| formula | space group | method | result |
|---|---|---|---|
| KN₂P | No. 227 | GGA-PBEsol | conventional cell volume (Z = 8) 414.0 Å³ |
| Ni2AgZn | P4/mmm | HSE | conventional cell volume (Z = 1) 51.48 Å³ |
| Ba2SnNbO6 | P4/mmm | GGA-PBE | conventional cell volume 154.6 Å³; number of atoms in the cell 10 |
| RhV | No. 10 | optB88-vdW | conventional cell volume 81.76 Å³; number of atoms in the cell 6 |
| KNaSe₂Zn | No. 15 | r²SCAN+D3(BJ) | conventional cell volume 540.2 Å³; number of formula units Z 4 |
| CaFeRuSi₂ | No. 119 | r²SCAN | conventional cell volume 162.6 Å³; number of atoms in the cell 10 |
| B2 RuAl | Pm-3m | r²SCAN | conventional cell volume (2 atoms) 26.60 Å³ |
| HgNb₂TaTi₄ | No. 139 | r²SCAN | conventional cell volume 279.0 Å³; number of atoms in the cell 16 |
| MoO3 | P6/mmm | GGA-PBE | conventional cell volume (12 atoms) 182.5 Å³ |
| Ca₃FeO₆Y | No. 167 | PBE+U | conventional cell volume (hexagonal axes, Z = 6) 862.6 Å³; volume per atom 13.07 Å³ |
| TlLaSe2 | Pmmn | HSEsol | conventional cell volume 246.5 Å³; number of formula units Z 2 |
| KNb₂S₄ | No. 25 | r²SCAN | conventional cell volume 158.8 Å³; number of formula units Z 1 |